{"formula": "Zr2CN", "sg": "#166", "xc": "r2SCAN", "ΔSC [meV]": 0.36, "superconducting gap spread [%]": 31, "London length λL [nm]": 37, "coherence length [nm]": 350, "γ (with electron-phonon mass enhancement) [mJ/(K² mol of formula units)]": 3.5, "spin-summed Fermi-level DOS [per eV per atom]": 0.25}